VMoB₂ (Amm2, No. 38) by r2SCAN meta-GGA => r2SCAN pairing gap variation over the Fermi surface, with spin-orbit correction if any 42 %, London penetration depth λL in the clean limit 42 nm, r2SCAN superconducting coherence length in the clean limit, including any spin-orbit correction 388 nm, λ⟨ω²⟩ (r2SCAN, with any SOC correction) 875 meV², α²F-weighted log-average phonon energy from r2SCAN, including any correction for SOC 36.3 meV
Sr₂ZnSi₃ (Fmmm, No. 69) by r2SCAN meta-GGA => r2SCAN pairing gap variation over the Fermi surface, with spin-orbit correction if any 73 %, clean-limit London penetration depth (r2SCAN, with any spin-orbit correction) 82 nm, r2SCAN superconducting coherence length in the clean limit, including any spin-orbit correction 49 nm, λ⟨ω²⟩ (r2SCAN, with any SOC correction) 279 meV², α²F-weighted log-average phonon energy from r2SCAN, including any correction for SOC 13.6 meV
Ti₃Ru (Immm, No. 71) by r2SCAN meta-GGA => r2SCAN pairing gap variation over the Fermi surface, with spin-orbit correction if any 87 %, clean-limit London penetration depth (r2SCAN, with any spin-orbit correction) 63 nm, r2SCAN superconducting coherence length in the clean limit, including any spin-orbit correction 41 nm, electron–phonon coupling constant times mean square phonon energy 388.4 meV², α²F-weighted log-average phonon energy from r2SCAN, including any correction for SOC 22.1 meV